Simulation summary

According to r²SCAN+U, LiAc₂MoO₆ in P2₁/c, no. 14 has a Curie temperature of 9.3 K, a molecular-field ordering temperature of 12 K, a Curie-Weiss temperature θCW of 12 K, a total magnon bandwidth W_mag of 8.7 meV, a Dsw of 32 meV Å² and an exchange stiffness A of 0.10 pJ/m.
At the r²SCAN+U level, NaSn₂MoF₈ in P1̄, no. 2 shows a Curie temperature of 0.68 K, a molecular-field ordering temperature of 1.0 K, a Curie-Weiss temperature θCW of 1.0 K, a total magnon bandwidth W_mag of 0.38 meV, a Dsw of 0.83 meV Å² and an exchange stiffness A of 0.01 pJ/m.
According to r²SCAN, Ni2RhS4 in Imma has a Curie temperature of 79 K, a molecular-field ordering temperature of 121 K, a Curie-Weiss temperature θCW of -124 K, a total magnon bandwidth W_mag of 297 meV, a Dsw of 822 meV Å² and an exchange stiffness A of 0.81 pJ/m.
According to r²SCAN, Ba₂CaBiO₆ in R3̄, no. 148 has a Curie temperature of 103 K, a molecular-field ordering temperature of 134 K, a Curie-Weiss temperature θCW of 134 K and a total magnon bandwidth W_mag of 592 meV.
According to r²SCAN+U, Cs2LiCrO4 in Cc has a Curie temperature of 6.9 K, a molecular-field ordering temperature of 11 K, a Curie-Weiss temperature θCW of 11 K, a total magnon bandwidth W_mag of 9.1 meV, a Dsw of 17 meV Å² and an exchange stiffness A of 0.05 pJ/m.
According to r²SCAN, Ag₆InF₁₂ in R3̄, no. 148 has a Curie temperature of 88 K, a molecular-field ordering temperature of 178 K, a Curie-Weiss temperature θCW of 178 K, a total magnon bandwidth W_mag of 394 meV, a Dsw of 227 meV Å² and an exchange stiffness A of 0.97 pJ/m.
According to r²SCAN+U, Mn(SeO₃)₂ in P2₁/c, no. 14 has a Curie temperature of 22 K, a molecular-field ordering temperature of 29 K, a Curie-Weiss temperature θCW of 29 K, a total magnon bandwidth W_mag of 10 meV, a Dsw of 24 meV Å² and an exchange stiffness A of 0.23 pJ/m.
According to r²SCAN, SrPtSbO₆ in P312, no. 149 has a Curie temperature of 141 K, a molecular-field ordering temperature of 203 K, a Curie-Weiss temperature θCW of 203 K and a total magnon bandwidth W_mag of 170 meV.
According to r²SCAN, Ba₃LaRh₂O₉ in P3̄m1, no. 164 has a Curie temperature of 322 K, a molecular-field ordering temperature of 610 K, a Curie-Weiss temperature θCW of 610 K and a total magnon bandwidth W_mag of 484 meV.
At the r²SCAN+U level, LiMnF4 in I41md shows a Curie temperature of 20 K, a molecular-field ordering temperature of 29 K, a Curie-Weiss temperature θCW of 29 K, a total magnon bandwidth W_mag of 7.1 meV, a Dsw of 8.9 meV Å² and an exchange stiffness A of 0.21 pJ/m. In the lab, LiMnF4 (P21/c) shows a Curie-Weiss temperature of -10 K (approximate value, sample not quite pure).
At the r²SCAN level, Y8Mg2In in C2/m shows a Curie temperature of 12 K, a molecular-field ordering temperature of 17 K, a Curie-Weiss temperature θCW of 13 K and a total magnon bandwidth W_mag of 238 meV.
At the r²SCAN level, LiCr₅Se₈ in Cm, no. 8 shows a Curie temperature of 171 K, a molecular-field ordering temperature of 324 K, a Curie-Weiss temperature θCW of 277 K, a total magnon bandwidth W_mag of 95 meV, a Dsw of 72 meV Å² and an exchange stiffness A of 1.4 pJ/m.
At the r²SCAN level, CrRh₅Zn₂ in I4/mmm, no. 139 shows a Curie temperature of 398 K, a molecular-field ordering temperature of 518 K, a Curie-Weiss temperature θCW of 518 K and a total magnon bandwidth W_mag of 239 meV.
According to r²SCAN+rVV10, GdFe(CN)₆·4H₂O in Cmcm, no. 63 has a Curie temperature of 6.7 K, a molecular-field ordering temperature of 11 K, a Curie-Weiss temperature θCW of -3.5 K, a total magnon bandwidth W_mag of 6.7 meV, a Dsw of 6.8 meV Å² and an exchange stiffness A of 0.05 pJ/m.
According to r²SCAN+U+rVV10, Na2LiCrBr6 in R3 has a Curie temperature of 4.8 K, a molecular-field ordering temperature of 6.3 K, a Curie-Weiss temperature θCW of 6.3 K, a total magnon bandwidth W_mag of 1.5 meV, a Dsw of 8.8 meV Å² and an exchange stiffness A of 0.04 pJ/m.
At the r²SCAN level, Sc₂Co₂Cu in P4/mbm, no. 127 shows a Curie temperature of 423 K, a molecular-field ordering temperature of 624 K, a Curie-Weiss temperature θCW of 624 K and a total magnon bandwidth W_mag of 788 meV.